DFT results

KDA (potassium arsenate monobasic) (space group I-42d, No. 122) by r²SCAN → H NQCC (absolute value) 0.029 MHz, highest pure quadrupole resonance frequency of hydrogen 0.023 MHz, electric field gradient V<sub>zz</sub> at As 1.07 ×10²¹ V/m², asymmetry parameter η of the As EFG tensor 0.00, As NQCC (absolute value) 8.04 MHz, highest pure quadrupole resonance frequency of arsenic 4.02 MHz
TaRuRhGe (space group I-4m2) by r²SCAN → atomic volume 15 A^3/atom